Simulation summary

Cd3ZnTe4 (space group P-43m)
functional: DFT (PBEsol)
lowest optical phonon at the zone centre (negative if imaginary): 34.41 cm⁻¹
mean lattice thermal conductivity at 300 K: 5.229 W/(m K)
mean lattice thermal conductivity at 300 K with a single isotope of each element: 5.307 W/(m K)